DFT results

Q: What does DFT-LDA give for ScAlRh2 (P4/mmm)?
A: The mean atomic volume is 14.2 Å³ per atom.

Q: What does r2SCAN meta-GGA give for LiThCu2P2 (P-3m1)?
A: The calculated band gap is 0.00 eV.